Simulation summary

With r²SCAN+U, we obtain for monoclinic thallium lead neptunium chloride TlPb₂NpCl₈ (P2/m, No. 10) a μ_Np of 3.70 μ_B.
With r2SCAN meta-GGA, we obtain for rhombohedral Cu₃NbTeSe₃ (R3m, No. 160) (300 K) a median mean free path of heat-carrying phonons of 69 nm, a median vg (heat carriers) of 1.9 km s⁻¹ and a median τ of heat-carrying phonons of 30 ps.
With r²SCAN+rVV10 shifted to the HSE06 gap, we obtain for Rb2Pb2Se2S (C2/m) a calculated onset energy in excess of the band gap Eg of 0.48 eV, a photon energy hν at the 10 per micron onset of direct absorption of 2.35 eV, an optical absorption coefficient for vertical transitions at a wavelength of 589 nm of 3.6 per μm and a η_max of an ideal 0.5 μm thick solar cell (direct transitions only) of 17.7 %.
With r2SCAN meta-GGA, we obtain for trigonal Sr₂AgHgBi₂ intermetallic (P3m1, No. 156) (1:1 superlattice) (remark: doubtful: it relaxed to a cell whose proportions differ from the given one's by over 8%) a formation energy of -0.65 eV per atom.
Calculations on monoclinic WSi₂O₆ (C2/c, No. 15) with r²SCAN+U yield a nearest-neighbour bond length d(Si–O) of 1.60 angstrom and a nearest-neighbour bond length d(W–O) of 1.97 angstrom.
With HSE06 hybrid DFT, we obtain for cubic CsSbN₂ (Fd-3m, No. 227) (pressure: 1 GPa) a calculated energy gap of 1.53 eV.
Calculations on Th (Im-3m) with r2SCAN meta-GGA yield an unscreened free-carrier plasma energy ħω_p of 6.56 eV, a lowest plasmon excitation energy of 11.67 eV, a plasmonic quality factor −ε1/ε2 at 633 nm of 0.78, an opaque-surface solar absorptance α_sol of 20 %, a daylight transmittance of a 10 nm film of 12 % and a mean imaginary dielectric constant ε₂ due to interband transitions at wavelengths of 800 to 2500 nm of 85.
With r²SCAN shifted to the HSE06 gap, we obtain for monoclinic La₂Si₂O₇ (C2/m, No. 12) a refractive index n for 589 nm light polarised at 6° to the c axis of 1.72, a nb(589 nm) of 1.78 and a refractive index (589 nm, nearly ⊥ bc plane) of 1.78. Measurements on La2Si2O7 (phase not stated) find a refractive index of 1.762 (at 589 nm, greatest principal value).